Simulation summary

## Gd<sub>3</sub>Fe<sub>2</sub>Ni<sub>7</sub> (space group R-3m, rhombohedral)
DFT (r2SCAN) results
unit cell volume (hexagonal axes): 529.6 Å³
number of formula units Z: 3

## Co<sub>2</sub>InAg<sub>3</sub>Cu<sub>4</sub> (space group Amm2, orthorhombic)
DFT-PBEsol results
unit cell volume: 273.7 Å³
number of formula units Z: 2

## Ni4SiGe3 (space group R3)
DFT-PBE results
cell volume (hexagonal axes): 308.3 Å³
number of formula units Z: 3

## Ag2IrCl6 (space group R-3, No. 148)
BEEF-vdW results
unit cell volume (hexagonal axes): 687.5 Å³
number of formula units Z: 3

## CsAu (space group Pm-3m)
rSCAN results
cell volume: 78.72 Å³
number of formula units Z: 1

## Zr4MnCu (space group P4/mcc)
DFT (r2SCAN) results
conventional cell volume: 233.8 Å³
number of formula units Z: 2

## GaGeF<sub>5</sub> (space group Immm, orthorhombic)
DFT (r2SCAN) results
volume of the conventional unit cell (14 atoms): 198.1 Å³
volume per atom: 14.15 Å³

## Cd<sub>4</sub>S<sub>2</sub>SeTe (space group R3m, rhombohedral)
BEEF-vdW results
unit cell volume (hexagonal axes): 722.0 Å³
number of formula units Z: 3

## ordered ZrGe<sub>0.5</sub>Si<sub>0.5</sub>O<sub>4</sub> (space group I-4, tetragonal)
DFT-PBE results
unit-cell volume: 250.4 Å³
number of atoms in the cell: 24

## NdBeON (space group P6<sub>3</sub>mc, hexagonal)
DFT (r2SCAN) results
cell volume V: 129.6 Å³
number of atoms in the cell: 8

## CoNi<sub>5</sub> (space group P2/m, monoclinic)
DFT (r2SCAN) results
volume of the unit cell (6 atoms): 63.34 Å³

## V<sub>4</sub>W<sub>5</sub> (space group I4/mmm, tetragonal)
PET-OMat-S (machine-learned potential) results
volume of the unit cell (Z = 2): 268.3 Å³

## Ce<sub>2</sub>MnIr<sub>2</sub> (space group C2/m, monoclinic)
DFT-PBEsol results
volume of the unit cell: 196.1 Å³
number of atoms in the cell: 10
volume per atom: 19.61 Å³

## LiCuSb (space group P63mc)
PET-OMAD-S (machine-learned potential) results
unit cell volume: 104.6 Å³
number of atoms in the cell: 6

## PtGe<sub>2</sub>Se<sub>6</sub> (space group C2/m, monoclinic)
r2SCAN+D4 results
volume of the unit cell: 412.0 Å³
number of atoms in the cell: 18

## 1212-type TlBa<sub>2</sub>YCu<sub>2</sub>O<sub>7</sub>
r2SCAN+U results
volume of the unit cell: 186.3 Å³
number of formula units Z: 1

## Zr<sub>4</sub>IrRhCo<sub>2</sub> (space group Amm2, orthorhombic)
DFT (r2SCAN) results
unit cell volume (16 atoms): 276.7 Å³

## NiAg<sub>7</sub> (space group Fm-3m, cubic)
HISS results
unit cell volume: 537.3 Å³
number of atoms in the cell: 32

## NaIOF4 (space group I4)
DFT (r2SCAN) results
volume of the conventional unit cell (14 atoms): 303.7 Å³

## O1-nickel dioxide
r2SCAN+D3(BJ) results
cell volume (3 atoms): 29.26 Å³

## YAlPAs (space group Cc, monoclinic)
WC results
unit-cell volume (16 atoms): 344.3 Å³

## Y<sub>2</sub>NiB<sub>10</sub> (space group Pbam, orthorhombic)
DFT (r2SCAN) results
volume of the unit cell (Z = 2): 253.5 Å³

## ScGe<sub>2</sub>TaO<sub>8</sub> (space group I-4, tetragonal)
r2SCAN+D3(BJ)-ATM results
unit cell volume: 238.5 Å³
number of atoms in the cell: 24

## Y<sub>2</sub>ReRu<sub>2</sub> (space group Immm, orthorhombic)
DFT (r2SCAN) results
volume of the conventional unit cell (10 atoms): 201.8 Å³